DFT results

monoclinic potassium yttrium double tungstate (KYW₂O₈) (C2/c, #15)
functional: r2SCAN meta-GGA
bulk modulus B: 103 GPa

tetragonal Mg₅Ni (P4/mmm, #123)
functional: DFT (PBEsol)
bulk modulus B: 47 GPa

hexagonal Al₃CuNiPtZr₃ (P-6, #174)
functional: r2SCAN meta-GGA
bulk modulus B: 148 GPa

orthorhombic Au₈Hf₃In₄Zr₅ (Amm2, #38)
functional: r2SCAN meta-GGA
bulk modulus B: 140 GPa

RbBaAsS4 (P21/m)
functional: r2SCAN+rVV10
bulk modulus B: 18 GPa

B1 muriate of potash
functional: PBE0
bulk modulus B: 17 GPa
lab value: bulk modulus = 17 GPa (300 K, isothermal)

hexagonal lutetium manganite (LuMnO₃) (P6₃cm, #185)
functional: rev-vdW-DF2
bulk modulus B: 167 GPa

monoclinic Al₂Ga₄Y₃ (C2/m, #12)
functional: r2SCAN meta-GGA
bulk modulus B: 78 GPa

tetragonal As₄Pd₃Sr₂Ti (P-4m2, #115)
functional: r2SCAN meta-GGA
bulk modulus B: 90 GPa

Zr2Ti3Ge4 (P21/c)
functional: r2SCAN meta-GGA
bulk modulus B: 141 GPa

cubic Co₂₄Pt₅ (I-43m, #217)
functional: r2SCAN meta-GGA
bulk modulus B: 223 GPa

rhombohedral Al₂HfMgO₆ (R3, #146)
functional: r2SCAN meta-GGA
bulk modulus B: 200 GPa

ZrSn(PO4)2 (C2/m)
functional: r2SCAN meta-GGA
bulk modulus B: 64 GPa

tetragonal BaInMg₂Zn (I4mm, #107)
functional: r2SCAN meta-GGA
bulk modulus B: 36 GPa

monoclinic Au₂HgPd₈ (C2/m, #12)
functional: r2SCAN meta-GGA
bulk modulus B: 169 GPa

tetragonal Al₄Au₃Ca₂Ni (P-4m2, #115)
functional: r2SCAN meta-GGA
bulk modulus B: 90 GPa